First-principles data

orthorhombic RuCoCuAl3 [Amm2, No. 38] was studied in PBE, where its net moment per formula unit equals 0.43 μB. zircon-type dysprosium vanadate was studied in TASK (remark: other calculations of this phase find no net moment), where its magnetic moment equals 5.00 μB/formula unit. Within PBE, orthorhombic Lu5Fe2B7 [Cmmm, No. 65] is found to have a total spin moment of 0.01 μB per formula unit. hexagonal V3As2Se3 [P-62m, No. 189] was studied in PBEsol (remark: another spin order may be lower), where its total magnetic moment equals 3.18 μB/formula unit. Within PBEsol, tetragonal Cr12FeRu2 [I4/m, No. 87] (remark: another spin order may be lower) is found to have a total magnetic moment per formula unit of 1.62 μB. monoclinic Fe5Rh2Pt5 [C2/m, No. 12] was studied in r²SCAN, where its total spin moment equals 18.80 μB/formula unit. Within PBE, trigonal BiTe (bismuth monotelluride) [P-3m1, No. 164] is found to have a total spin moment of 0.00 μB/formula unit. Dy2AsO2 [I4/mmm] was studied in r²SCAN (remark: another spin order may be lower), where its total spin moment equals 9.97 μB per formula unit.